{"formula": "Sc₆CuTeSe", "sg": "P6̄, hexagonal", "xc": "PET-OMat-S (machine-learned potential)", "unit cell volume [Å³]": 189.4, "number of atoms in the cell": 9, "volume per atom [Å³]": 21.05}
{"formula": "CaFeN", "sg": "P4/mmm, tetragonal", "xc": "DFT (r2SCAN)", "unit cell volume (Z = 1) [Å³]": 46.98}